Computed values

Compound & Space group & Method & MLIP formation energy [eV atom⁻¹] & MLIP energy relative to the mixture of competing phases of other compositions [meV per atom] & MLIP pressure at the DFT cell [GPa] \\
\hline
cubic ScFe & Pm-3m & the learned potential PET-OMATPES (at r2SCAN's structures) & 0.110 & 237 & -0.2 \\